DFT results

crystal & space group & functional & result \\
\hline
RbPuTe₄ & No. 125 & r2SCAN+rVV10 shifted to the HSE06 gap & theoretical onset above band gap 0.05 eV; onset of direct absorption at 10 per μm 1.83 eV; direct absorption at 589 nm 16 per μm; efficiency of an ideal solar cell 0.5 μm thick by direct absorption 31.7 % \\
Bi₃MoO₇ & No. 5 & r2SCAN+U shifted to the HSE06 gap & theoretical onset above band gap 0.17 eV; onset of direct absorption at 10 per μm 2.35 eV; direct absorption at 589 nm 0.64 per μm; efficiency of an ideal solar cell 0.5 μm thick by direct absorption 18.7 % \\
Ba₂BiInSe₅ & No. 36 & r2SCAN+rVV10 shifted to the HSE06 gap & theoretical onset above band gap 0.43 eV; onset of direct absorption at 10 per μm 2.95 eV; direct absorption at 589 nm 0.18 per μm; efficiency of an ideal solar cell 0.5 μm thick by direct absorption 14.5 % \\
Ca₃Mn₃N₅ & No. 2 & r2SCAN shifted to the HSE06 gap & theoretical onset above band gap 0.06 eV; onset of direct absorption at 10 per μm 1.41 eV; direct absorption at 589 nm 24 per μm; efficiency of an ideal solar cell 0.5 μm thick by direct absorption 31.9 % \\
Mg3MnN3 & Cmcm & r2SCAN shifted to the HSE06 gap & theoretical onset above band gap 0.01 eV; onset of direct absorption at 10 per μm 1.69 eV; direct absorption at 589 nm 20 per μm; efficiency of an ideal solar cell 0.5 μm thick by direct absorption 29.2 % \\
Li₂SrHgF₈ & No. 2 & r2SCAN shifted to the HSE06 gap & theoretical onset above band gap 0.01 eV; efficiency of an ideal solar cell 0.5 μm thick by direct absorption 29.6 % \\
CrV₂S₆ & No. 13 & r2SCAN+rVV10 shifted to the HSE06 gap & theoretical onset above band gap 0.13 eV; direct absorption at 589 nm 37 per μm; efficiency of an ideal solar cell 0.5 μm thick by direct absorption 18.5 % \\
MnPtSbO6 & Pc & r2SCAN+U shifted to the HSE06 gap & theoretical onset above band gap 0.13 eV; onset of direct absorption at 10 per μm 2.05 eV; direct absorption at 589 nm 13 per μm; efficiency of an ideal solar cell 0.5 μm thick by direct absorption 21.8 % \\